Computed values

According to HSE06, RbTlPb2Cl6 (R3) has a formation energy of -1.39 eV/atom. According to r2SCAN+rVV10, for the best-conducting or the mean polarisation, ZrCu2Zn3 (P6/mmm) (remark: above a zero of ε1 at 2.37 eV that is too damped to count) has an energy of the lowest plasmon for the best-conducting or the mean polarisation of 13.23 eV. According to HSE06, Sn2La4Ca2ON (I4/mmm) has a lowest optical phonon at the zone centre (negative if imaginary) of 53.19 cm⁻¹. At the r2SCAN+rVV10 level, the SrSn (010)/K2O (111) interface (remark: this method failed a lab check: work of separation) shows a work of separation of 0.43 J/m². According to r2SCAN+D4, Zn2Mg2STe3 (Pmm2) (uniaxial strain ε = +3% along [100]) has a volume of 28.3 Å³/atom. At the r2SCAN level, ZnFeSc2 (P4/mmm) shows a states at the Fermi level of 0.92 per eV per atom. At the HSE06 level, a F vacancy defect in C6H2PO2F5 (P21) (Wyckoff position 2a (0.21, 0.46, 0.24)) shows a transition level above valence band (0/-1) of 3.14 eV and a transition level below conduction band (0/-1) of 1.90 eV. At the r2SCAN level, NbAlBa2O6 (Fm-3m) shows a shear modulus of 105 GPa, a Young's modulus of 262 GPa, a Poisson ratio of 0.25, a density of 6.42 g/cm³, a hydrostatic bulk modulus of 175 GPa and a universal anisotropy index of 0.55. At the PBEsol level, InSc3N4 (C2/c) (biaxially strained by +3% in the (001) plane, cell otherwise fixed) shows a hole mass (harmonic mean over directions) of 0.494 m_e, an energy relative to the unstrained cell of 30.03 meV/atom and a mean in-plane stress, positive in tension of 13.32 GPa. At the r2SCAN level, Ti2CrAl2CuS8 (Cm) shows a plasma frequency of 0.23 eV, a rms Fermi velocity of 0.99 ×10⁵ m/s, a resistivity times mean free path of 997 ×10⁻¹⁶ Ω m², a lowest plasma frequency of 0.20 eV, a highest plasma frequency of 0.26 eV and a resistivity times mean free path along best axis of 806 ×10⁻¹⁶ Ω m². According to HSE06, the H interstitial in NbGaSr2O6 (I4/m) has a transition level above valence band (+1/-1) of 3.94 eV and a transition level below conduction band (+1/-1) of 1.02 eV. At the r2SCAN level, SnAlAu4Li2 (R-3m) shows a wavelength (dip in reflectance) of 670 nm and a reflectance (dip in reflectance) of 67 %.